RbTl2MoBr8 (#10)
functional: r2SCAN+U+rVV10
nearest neighbours (Mo–Br): 2.59 Å
nearest neighbours (Tl–Br): 2.97 Å
nearest neighbours (Rb–Br): 3.37 Å

Ta–Pb–O glass (26.9 at.% Ta, 3 at.% Pb and 70.1 at.% O)
functional: r2SCAN with HSE06's shift
remark: a learned potential made the glass
calculated Tauc gap: 4.495 eV
refractive index at 633 nm: 2.096

AgTeO3 (#11), V_Te defect, 2e site (0.52, 0.25, 0.68)
functional: r2SCAN with HSE06 band edges
transition level above valence band (-3/-4): 2.62 eV
transition level below conduction band (-3/-4): 0.07 eV

Hf2Fe3Si (#194)
functional: r²SCAN
magnetisation: 0.61 T
spin polarisation at Fermi level: 15 %

Cs2Hg3Sn2S8 (P-1), holes
functional: r2SCAN + spin-orbit coupling
Seebeck coefficient at 900 K (doping 1e+18 per cm³): 757 μV/K
Seebeck coefficient at 900 K (doping 1e+19 per cm³): 559 μV/K
Seebeck coefficient at 900 K (doping 1e+20 per cm³): 362 μV/K
Seebeck coefficient at 900 K (doping 1e+21 per cm³): 174 μV/K

ordered Hf2.5Zr0.5Zn2 (#123)
functional: r²SCAN
electrons per atom (filled shells, Hf 5d): 3.4
band centre from the Fermi level (filled shells, Hf 5d): -1.89 eV
electrons per atom (filled shells, Zr 4d): 3.2
band centre from the Fermi level (filled shells, Zr 4d): -1.48 eV
electrons per atom (filled shells, Zn 3d): 9.9
band centre from the Fermi level (filled shells, Zn 3d): -7.46 eV

TaMoFe4 (#164)
functional: r²SCAN
volume: 13.2 Å³ per atom

Rb2Ca2Si3O9 (Pc)
functional: r²SCAN
energy above hull: 0.0 meV/atom
cohesive energy: 5.83 eV/atom
density: 3.08 g/cm³

Cu2CdSiS4 (Pmn21), +0.75% biaxial strain in the (010) plane
functional: SevenNet-l3i5 (machine-learned potential)
energy relative to the unstrained cell: 0.767 meV/atom
mean in-plane stress, positive in tension: 0.838 GPa

W6MoCr (#65)
functional: r²SCAN
reflectance (450 nm): 56 %
reflectance (550 nm): 56 %
reflectance (633 nm): 55 %
reflectance (650 nm): 56 %

In2AlN3 (P3m1), -1.5% uniaxial strain along [0001], other dimensions held
functional: HSE
calculated band gap: 1.47 eV

C5H5F5O2Zn (#2)
functional: r2SCAN+rVV10
mean Bader charge (Zn): 1.08 e
mean Bader charge (H): 0.00 e
mean Bader charge (C): 0.95 e
mean Bader charge (O): -1.25 e
mean Bader charge (F): -0.66 e